Compound	Symmetry	System	Theory	Remark	Result	experiment
Cs2Co(CO3)2	C2/m	-	r²SCAN+U+rVV10	-	calculated band gap 3.20 eV	-
As$_{3}$Pd$_{3}$Sr$_{2}$	Immm, orthorhombic	-	r2SCAN meta-GGA	-	V/N 21.1 Å³/atom	-
As$_{2}$BaSb$_{2}$Sr	Pm, monoclinic	-	r²SCAN+rVV10	-	average Ba Bader charge 1.28 e; average Sr Bader charge 1.41 e; average Sb Bader charge -0.53 e; average As Bader charge -0.81 e	-
CaIrLa$_{2}$O$_{6}$	C2/m, monoclinic	-	r2SCAN meta-GGA	-	density 7.33 g/cm³; formation energy ΔE$_{cp}$ relative to the most competing phases 41 meV/atom; atomisation energy per atom 6.18 eV/atom; DOS at the Fermi level 0.13 per eV per atom	-
mullite-type Mn$_{2}$NdO$_{5}$	-	-	HSE06 hybrid DFT	4f moments left out	max. abs. magnetic moment per Mn atom (within atomic spheres) 3.28 Bohr magnetons	Mn2NdO5 (phase not stated): ordered moment 2.9 μB (for Mn, 1.5 K, Mn3+ site, helical order, neutron diffraction)
AlLa$_{3}$NiO$_{7}$	P6$_{3}$, hexagonal	-	r²SCAN+U	-	bulk modulus 120 GPa	-
MnMo$_{11}$O$_{48}$YZr$_{5}$	Cm, monoclinic	-	r²SCAN+rVV10	-	density 4.01 g/cm³; formation energy ΔE$_{cp}$ relative to the most competing phases 55 meV/atom; atomisation energy per atom 6.11 eV/atom	-
mercuric sulfate	Cmcm, orthorhombic	-	HSE06 hybrid DFT	-	magnetization M 0.00 μB/atom	-
AsBO$_{5}$Zn	P3$_{1}$21, trigonal	-	SCAN+rVV10	-	calculated minimum vertical band gap 2.384 eV	-
O$_{8}$V$_{4}$Yb	P2$_{1}$/c, monoclinic	-	r²SCAN+U	-	Yb 5d contribution to N(E$_{F}$) in states per eV per Yb atom 0.012; Yb 4f contribution to N(E$_{F}$) in states per eV per Yb atom 1.88; V 3d contribution to N(E$_{F}$) in states per eV per V atom 0.48; O 2p contribution to N(E$_{F}$) in states per eV per O atom 0.063	-
F$_{11}$SrTi$_{2}$	P-1, triclinic	-	r2SCAN meta-GGA	-	C$_{44}$ 22.8 GPa; C$_{55}$ 22.1 GPa; C$_{66}$ 19.8 GPa; C$_{14}$ -6.6 GPa; C$_{15}$ 11.2 GPa; C$_{16}$ -0.6 GPa	-
Au$_{3}$BaGa$_{2}$	P6/mmm, hexagonal	at the lattice parameters of BaPd$_{3}$Ga$_{2}$	r2SCAN meta-GGA	without LO-TO splitting	highest-frequency Γ mode without LO–TO splitting 220 cm^-1	-